## Mg2CdS3 (010) surface (space group Fdd2, #43), 6.0 Å slab
HSE06 hybrid DFT results
surface energy: 0.5 J/m²

## YSc3(BO3)4 (space group R32, #155)
r2SCAN meta-GGA results
bulk modulus: 166 GPa

## V2Pt (space group Fmmm, #69)
r2SCAN meta-GGA results
field gradient Vzz (V): -0.20 ×10²¹ V/m²
quadrupole coupling size (V): 0.253 MHz
highest NQR line (V): 0.054 MHz

## C14H20CoCuN4O12 (100) surface (space group P-1, #2), terminated by O over H and HO, from the bulk band edges
HSE06 hybrid DFT results
surface ionization energy: 6.1 eV

## AlAu2Cu9 (space group P-3m1)
DFT (PBEsol) results
longitudinal speed of sound in a polycrystal: 4.566 km/s
transverse speed of sound in a polycrystal: 2.086 km/s
elastic Debye temperature: 300.9 K

## Ba2Pt3AuIn4 (space group P-4m2)
r2SCAN meta-GGA results
electrons per atom (filled shells, In 5s): 1.4
band centre from the Fermi level (filled shells, In 5s): -5.57 eV
electrons per atom (filled shells, In 5p): 2.2
band centre from the Fermi level (filled shells, In 5p): -2.93 eV

## Al3AsSb2 (space group P3m1, #156)
MS-PBEl results
mean electron mass: 0.13 electron masses

## GaCr4Te8 (space group F-43m)
r²SCAN+rVV10 results
field gradient Vzz (Ga): 0.00 ×10²¹ V/m²
field gradient Vzz (Cr): -0.47 ×10²¹ V/m²
field gradient's asymmetry (Cr): 0.00
quadrupole coupling size (Cr): 1.69 MHz
highest NQR line (Cr): 0.845 MHz

## UHCl6 (space group P-1, #2)
r²SCAN+rVV10 results
volume: 26 Å³ per atom

## Mg2CdTe3 (space group Cc)
r²SCAN and r²SCAN+rVV10 results
largest Pockels coefficient: 3.65 pm/V
largest n3r: 49.1 pm/V
largest n3r over the permittivity along the field: 6.03 pm/V

## TiMo2Ir (space group F-43m, #216), fixed TiMo2Al cell
MS1 results
density of states within about 0.2 eV of the Fermi level: 0.779 states/eV per atom
mean Fermi velocity: 3.378 10⁵ m/s

## CaTi2C14S4 (space group P-1, #2), j: 0.2, double counting: fixed, bands: pbesol, kelvin: 600
PBEsol+DMFT at 600 K with J = 0.2 eV and a fixed double counting results
magnetic ions' share of the states at the poorer edge of the gap by DMFT, taken as 0 if there is no gap or a wide band sets it: 0.00 %